DFT results

ordered Mg0.5Zn0.5SnSe2 in P-42m, #111
functional: PET-OMat-S (machine-learned potential)
lowest zone-center optical phonon frequency (negative if imaginary): 38.75 cm^-1

CdO in P63/m, #176, (0001) slab, film thickness 3.7 Å
functional: vdW-DF2
surface ionization potential: 6.4 eV

FeCo3Ge in Cmcm
functional: r2SCAN + spin-orbit coupling
magnetic hardness parameter κ: 0.33
theoretical limit of the magnetic energy product (BH)_max: 320 kJ/m³
net spin magnetization: 1.53 T

Y2HfAg in P4/mmm, #123
functional: DFT-r2SCAN
volume-specific absorption cross-section σ_abs/V of a small sphere in H₂O (400–700 nm): 21 μm²/μm³
volume-specific absorption cross-section σ_abs/V of a small sphere in H₂O (700–1350 nm): 4.5 μm²/μm³

Cu2NiSiO5 in C2/m, #12
functional: r2SCANh
calculated energy band gap: 2.7 eV

ZnInPS in R3m, #160, antisite In on the Zn sublattice
functional: r2SCAN with HSE06 band edges
number of unpaired spins in charge state +1: 0.00
number of unpaired spins in charge state 0: 1
number of unpaired spins in charge state -1: 0.00

BaTe3 in P-421m, #113, substitutional Br impurity at the Te site, Wyckoff position 4e at (0.2, 0.7, 0.5)
functional: r2SCAN+rVV10 with HSE06 band edges
full width at half maximum of the emission band at room temperature for hole capture at charge 0: 0.35 eV

Y4GeP3 in Pm-3m
functional: DFT-r2SCAN
average atomic basin volume of yttrium from Bader analysis: 15.4 Å^3
average atomic basin volume of germanium from Bader analysis: 32.1 Å^3
average atomic basin volume of phosphorus from Bader analysis: 31.4 Å^3